DFT results

The Au–Bi antisite pair in half-Heusler BiAuCa (charge: 0) was studied in r²SCAN+rVV10, where its energy to exchange two nearby atoms equals 3.64 eV. Within r²SCAN, Fe4GaGe3 (R3) is found to have a density of states within about 0.4 eV of the Fermi level of 0.561 states/eV per atom, a spin polarisation near the Fermi level of -37.43 % and a largest spin moment on one atom of 2.227 μB.